Calculated properties

TaNb5InSb (space group Cmmm) was studied in r²SCAN, where its net magnetic moment equals 0.00 μB/formula unit.
CaB3C2N (space group Amm2) was studied in HSE06, where its net magnetic moment equals 0.00 μB/formula unit.
Within r²SCAN+rVV10, BiAlSe2F4 (space group P2_1/c) is found to have a net magnetic moment of 0.00 μB/formula unit.
Within r²SCAN, PtRuO4 (space group Cmmm) is found to have a net magnetic moment of 0.00 μB/formula unit.
Y3Sb5O12 (space group I-43m) was studied in HSE06, where its net magnetic moment equals 0.00 μB/formula unit.
La2Ag2Zn15 (space group R-3m) was studied in r²SCAN, where its net magnetic moment equals 0.00 μB/formula unit.
Within HSE06, forsterite (Mg2SiO4) (space group Pnma) is found to have a net magnetic moment of 0.00 μB/formula unit.
Within r²SCAN+rVV10, SrMnGe (space group P4/nmm) is found to have a net magnetic moment of 4.16 μB/formula unit.